r²SCAN run on Ir8Cu (I4/mmm) finished: electrons per atom (filled shells, Ir 5d) = 7.9, band centre from the Fermi level (filled shells, Ir 5d) = -3.95 eV, electrons per atom (filled shells, Cu 3d) = 9.6, band centre from the Fermi level (filled shells, Cu 3d) = -3.18 eV